First-principles data

Q: What does PET-MAD-S 1.6 (machine-learned potential) give for VZr5C6 (C2/m)?
A: The unit cell volume (24 atoms) is 297.7 Å³.

Q: What does r2SCAN give for AlGa3N2As2 (R3m)?
A: The cell volume V (hexagonal axes) is 400.3 Å³ and the number of formula units Z is 3.

Task: estimate the PET-OMat-S (machine-learned potential) result for ZB gallium arsenide.
Answer: unit cell volume 190.6 Å³ and number of atoms in the cell 8

Q: What does PBEsol give for tetragonal MnCoAl4 (P4/mmm, No. 123)?
A: The unit-cell volume (6 atoms) is 76.61 Å³.